monolayer MoSSe (Se side down) on TaN(110) / r2SCAN+rVV10 / unrelaxed work of separation: 1.30 J/m² / spacing: 2.62 Å / work function of the contact: 4.35 eV / change of vacuum level on adding the sheet: 0.574 eV
copper(111)–single-layer platinum ditelluride interface / r2SCAN+rVV10 / unrelaxed work of separation: 1.322 J/m² / spacing: 2.377 Å / work function of the contact: 4.761 eV / change of vacuum level on adding the sheet: -0.181 eV
purple plague (111)–single-layer zirconium nitride chloride interface / r2SCAN+rVV10 / unrelaxed work of separation: 0.351 J/m² / spacing: 2.884 Å / work function of the contact: 4.347 eV / change of vacuum level on adding the sheet: 0.353 eV
palladium(100)–single-layer arsenene interface / r2SCAN+rVV10 / unrelaxed work of separation: 2.143 J/m² / spacing: 2.077 Å / work function of the contact: 5.168 eV / change of vacuum level on adding the sheet: -0.446 eV
molybdenum(110)–single-layer molybdenum diselenide interface / r2SCAN+rVV10 / unrelaxed work of separation: 1.526 J/m² / spacing: 2.47 Å / work function of the contact: 4.766 eV / change of vacuum level on adding the sheet: -0.252 eV
zirconium carbide (100)–single-layer tungsten diselenide interface / r2SCAN+rVV10 / unrelaxed work of separation: 0.521 J/m² / spacing: 3.16 Å / work function of the contact: 4.10 eV / change of vacuum level on adding the sheet: -0.0323 eV
gold(111)–single-layer WSSe (S side down) interface / r2SCAN+rVV10 / unrelaxed work of separation: 0.609 J/m² / spacing: 2.848 Å / work function of the contact: 5.247 eV / change of vacuum level on adding the sheet: -1.293 eV
nickel(100)–single-layer MoSi2N4 interface / r2SCAN+rVV10 / unrelaxed work of separation: 0.847 J/m² / spacing: 2.12 Å / work function of the contact: 5.07 eV / change of vacuum level on adding the sheet: -1.59 eV
vanadium disulfide–single-layer tin disulfide interface / r2SCAN+rVV10 / unrelaxed work of separation: 0.247 J/m² / spacing: 3.33 Å / work function of the contact: 5.68 eV / change of vacuum level on adding the sheet: -0.120 eV
monolayer PdSe2 on TaC(100) / r2SCAN+rVV10 (remark: the sheet didn't stay whole) / unrelaxed work of separation: 1.352 J/m² / spacing: 2.708 Å / work function of the contact: 3.680 eV / change of vacuum level on adding the sheet: 1.108 eV
tungsten(110)–single-layer α-In2Se3 (octahedral indium down) interface / r2SCAN+rVV10 (remark: the sheet didn't stay whole) / unrelaxed work of separation: 5.135 J/m² / spacing: 1.966 Å / work function of the contact: 4.993 eV / change of vacuum level on adding the sheet: -0.732 eV
ruthenium dioxide (110)–single-layer molybdenum ditelluride interface / r2SCAN+rVV10 / unrelaxed work of separation: 0.523 J/m² / spacing: 2.334 Å / work function of the contact: 5.468 eV / change of vacuum level on adding the sheet: -0.729 eV
rhodium ditelluride–single-layer WSi2N4 interface / r2SCAN+rVV10 / unrelaxed work of separation: 0.286 J/m² / spacing: 3.52 Å / work function of the contact: 5.19 eV / change of vacuum level on adding the sheet: -0.298 eV
zirconium silicon selenide–single-layer tungsten disulfide interface / r2SCAN+rVV10 / unrelaxed work of separation: 0.291 J/m² / spacing: 3.40 Å / work function of the contact: 4.91 eV / change of vacuum level on adding the sheet: 0.0661 eV
silver(111)–single-layer gallium telluride interface / r2SCAN+rVV10 / unrelaxed work of separation: 0.631 J/m² / spacing: 2.75 Å / work function of the contact: 4.28 eV
monolayer ZrS3 on Ir(100) / r2SCAN+rVV10 (remark: the sheet didn't stay whole) / unrelaxed work of separation: 2.86 J/m² / spacing: 2.05 Å / work function of the contact: 5.74 eV / change of vacuum level on adding the sheet: -0.788 eV